Computed values

With GGA-PBEsol, we obtain for Al2 Co3 Cu3 [Fmmm, #69] a unit cell volume of 361.1 Å³, a number of atoms in the cell of 32 and a volume per atom of 11.28 Å³.